Simulation summary

Fr6Co2O5 (space group Cm) by r²SCAN+U+rVV10 -> net moment per formula unit 0.00 μB